DFT results

- MnCo2 [I4/mmm]: r2SCAN+SOC m_L(Co) with spins along the a direction 0.064 Bohr magnetons
- tetragonal Co2Ni [I41/amd, No. 141]: r2SCAN+SOC nickel orbital moment m_orb for S ∥ c 0.033 Bohr magnetons, m_L(Ni) with spins along the a direction 0.037 Bohr magnetons
- Tl2NiBr5 [I4mm]: r2SCAN+SOC nickel orbital moment m_orb for S ∥ c 0.035 Bohr magnetons, m_L(Ni) with spins along the a direction 0.054 Bohr magnetons
- tetragonal CrRhPt2 [P4/mmm, No. 123]: r2SCAN+SOC chromium orbital moment m_orb for S ∥ c 0.062 Bohr magnetons, m_orb(Cr) for M ∥ [110] 0.085 Bohr magnetons, m_orb(Pt) for M ∥ [110] 0.072 Bohr magnetons
- orthorhombic CoRh3 [Imm2, No. 44]: r2SCAN+SOC m_L(Co) with spins along the a direction 0.086 Bohr magnetons, cobalt orbital moment m_orb for S ∥ c 0.084 Bohr magnetons
- cubic Cr3IrN [Pm-3m, No. 221]: r2SCAN+SOC chromium orbital moment m_orb for S ∥ c 0.023 Bohr magnetons, m_L(Cr) with spins along the a direction 0.025 Bohr magnetons
- CaCo2AsN [Cmcm]: r2SCAN+SOC cobalt orbital moment m_orb for S ∥ c 0.063 Bohr magnetons
- tetragonal VIrPtZn [P4mm, No. 99]: r2SCAN+SOC vanadium orbital moment m_orb for S ∥ c 0.053 Bohr magnetons, platinum orbital moment m_orb for S ∥ c 0.009 Bohr magnetons, m_L(Pt) with spins along the a direction 0.012 Bohr magnetons
- La2MnAgN [P4/mmm]: r2SCAN+SOC silver orbital moment m_orb for S ∥ c -0.002 Bohr magnetons, m_L(Ag) with spins along the a direction -0.001 Bohr magnetons
- hexagonal Mn4AuGeN2 [P-6m2, No. 187]: r2SCAN+SOC m_orb(Au) for M ∥ [120] 0.009 Bohr magnetons
- tetragonal YMn2Ga2C [P4/mmm, No. 123]: r2SCAN+SOC carbon orbital moment m_orb for S ∥ c -0.003 Bohr magnetons, m_L(C) with spins along the a direction 0.000 Bohr magnetons
- trigonal NbWFe4 [P-3m1, No. 164]: r2SCAN+SOC niobium orbital moment m_orb for S ∥ c -0.006 Bohr magnetons, tungsten orbital moment m_orb for S ∥ c -0.048 Bohr magnetons
- tetragonal VNiRhGa [I-4m2, No. 119]: r2SCAN+SOC rhodium orbital moment m_orb for S ∥ c -0.003 Bohr magnetons, m_L(V) with spins along the a direction 0.003 Bohr magnetons, m_L(Rh) with spins along the a direction -0.005 Bohr magnetons
- rhombohedral Fe3InSnS2 [R-3m, No. 166]: r2SCAN+SOC indium orbital moment m_orb for S ∥ c -0.002 Bohr magnetons, m_L(Fe) with spins along the a direction 0.055 Bohr magnetons, m_L(Sn) with spins along the a direction -0.004 Bohr magnetons
- tetragonal Zr2MnIr3Si4 [P-4m2, No. 115]: r2SCAN+SOC zirconium orbital moment m_orb for S ∥ c 0.003 Bohr magnetons, m_L(Mn) with spins along the a direction 0.074 Bohr magnetons
- orthorhombic WMnB [Pnma, No. 62]: r2SCAN+SOC orbital magnetic moment of manganese with spins along the b axis 0.061 Bohr magnetons, tungsten orbital moment m_orb for S ∥ c -0.001 Bohr magnetons, manganese orbital moment m_orb for S ∥ c 0.056 Bohr magnetons